Calculated properties

crystal, symmetry, method, result
potassium magnesium zinc phosphide K₂MgZnP₂, No. 72, r²SCAN+rVV10, cell volume V 556.8 Å³; number of atoms in the cell 24; volume per atom 23.20 Å³
Bi2Se3, C2/m, rev-vdW-DF2, cell volume V 566.6 Å³; number of atoms in the cell 20
TaNbCN, R3m, PET-OMAD-S (machine-learned potential), cell volume V (hexagonal axes) 129.7 Å³; number of formula units Z 3; volume per atom 10.81 Å³
intermetallic NiCdAl₄, No. 12, DFT (PBEsol), cell volume V (Z = 2) 209.5 Å³
lithium silver vanadium sulfide LiAg₂VS₄, No. 111, DFT (r2SCAN), cell volume V 210.2 Å³; number of formula units Z 1
intermetallic BaMg₅Pt₂, No. 71, r²SCAN+SOC, cell volume V 376.9 Å³; number of atoms in the cell 16
hafnium tin sulfide HfSnS₄, No. 12, BEEF-vdW, cell volume V (Z = 2) 301.1 Å³
BaGa₂Se₂S₂, No. 66, r²SCAN+rVV10, cell volume V (28 atoms) 758.5 Å³
intermetallic TiAuZn₂, No. 123, BLYP, cell volume V (4 atoms) 66.02 Å³
In3As2Sb, I-4m2, SevenNet-l3i5 (machine-learned potential), cell volume V (Z = 2) 382.5 Å³
Sn6Ge2Te3Se5, I4/mmm, PET-OMAD-S (machine-learned potential), cell volume V (32 atoms) 860.2 Å³
hafnium tantalum carbide HfTa₂C₃, No. 71, TM, cell volume V (Z = 2) 136.6 Å³; volume per atom 11.38 Å³
intermetallic MgPd₂In, No. 63, DFT (r2SCAN), cell volume V (16 atoms) 265.8 Å³; volume per atom 16.61 Å³
NiAs-type magnesium telluride, No. 194, SevenNet-l3i5 (machine-learned potential), cell volume V (4 atoms) 107.0 Å³; volume per atom 26.75 Å³
Sb₇PS₁₂, No. 6, rev-vdW-DF2, cell volume V 475.7 Å³; number of formula units Z 1
L12 MnNi₃, No. 221, DFT (r2SCAN), cell volume V 44.68 Å³; number of formula units Z 1; volume per atom 11.17 Å³